tetragonal Ga<sub>6</sub>InZn<sub>2</sub> in P4/mmm, No. 123 by r²SCAN → volume of the unit cell (Z = 1) 165.2 Å³
cubic AlOsRuTa in F-43m, No. 216 by r²SCAN → volume of the unit cell (16 atoms) 234.7 Å³, volume per atom 14.67 Å³
BaCu in Cmcm by LDA → volume of the unit cell (8 atoms) 230.9 Å³
orthorhombic CuRb<sub>2</sub>CsO<sub>2</sub> in Pnnm, No. 58 by r2SCAN+rVV10 → volume of the unit cell 287.4 Å³, number of formula units Z 2, volume per atom 23.95 Å³
LiTaRu2 in Fm-3m by PBEsol → volume of the unit cell (Z = 4) 221.5 Å³
wurtzite-derived BeSiN<sub>2</sub> by SevenNet-0 (machine-learned potential) → volume of the unit cell (Z = 4) 135.7 Å³
tetragonal TaHfN in P4/nmm, No. 129 by HSE06 → volume of the unit cell 84.63 Å³, number of formula units Z 2
orthorhombic NbTaTi<sub>2</sub>Si<sub>2</sub>Ge<sub>2</sub> in Pmm2, No. 25 by PBE → volume of the unit cell 127.6 Å³, number of formula units Z 1
Al4AsSb3 in P3m1 by LDA → volume of the unit cell 214.6 Å³, number of formula units Z 1
triclinic C<sub>22</sub>H<sub>12</sub>Se<sub>2</sub> in P1, No. 1 by rVV10 → volume of the unit cell 773.1 Å³, number of formula units Z 2
hexagonal GaInLu<sub>2</sub>O<sub>6</sub> in P-6m2, No. 187 by PBE → volume of the unit cell 130.9 Å³, number of formula units Z 1
monoclinic Co<sub>2</sub>TeS<sub>2</sub>O<sub>8</sub> in C2/c, No. 15 by PBE+U → volume of the unit cell (52 atoms) 798.7 Å³, volume per atom 15.36 Å³
Cs2HgTe in Fm-3m by r2SCAN+rVV10 → volume of the unit cell 694.2 Å³, number of formula units Z 4
CrB-type CaSi in Cmcm by PBE → volume of the unit cell (8 atoms) 190.4 Å³, volume per atom 23.81 Å³
cubic PdNbTi<sub>2</sub> in Fm-3m, No. 225 by HISS+SOC → volume of the unit cell (Z = 4) 253.2 Å³
tetragonal Ir<sub>12</sub>Fe<sub>3</sub>Mo in P4/mmm, No. 123 by r²SCAN → volume of the unit cell (16 atoms) 223.5 Å³, volume per atom 13.97 Å³
orthorhombic Mn<sub>3</sub>CuLiTe<sub>4</sub> in Pna2<sub>1</sub>, No. 33 by r²SCAN → volume of the unit cell 846.7 Å³, number of formula units Z 4
rutile-type IrO<sub>2</sub> by r²SCAN → volume of the unit cell (6 atoms) 63.66 Å³
tetragonal WCaBa<sub>2</sub>O<sub>6</sub> in I4/m, No. 87 by PW91 → volume of the unit cell (Z = 2) 301.0 Å³, volume per atom 15.05 Å³
monoclinic Hf<sub>7</sub>NiGe<sub>16</sub>O<sub>48</sub> in P2, No. 3 by r²SCAN → volume of the unit cell (Z = 1) 986.4 Å³
Ag3Hg2Ga3Se8 in P2 by r2SCAN+rVV10 → volume of the unit cell (Z = 1) 403.0 Å³
trigonal Te in P3121 by MACE-MPA-0 (machine-learned potential) (remark: doubtful: it relaxed to a cell whose proportions differ from the given one's by over 8%) → volume of the unit cell (3 atoms) 97.89 Å³
CaFe2Ni3 in P6/mmm by r²SCAN → volume of the unit cell 85.20 Å³, number of formula units Z 1
monoclinic Sn<sub>2</sub>Zr<sub>2</sub>S<sub>7</sub>Se in Cm, No. 8 by r²SCAN → volume of the unit cell 582.8 Å³, number of formula units Z 2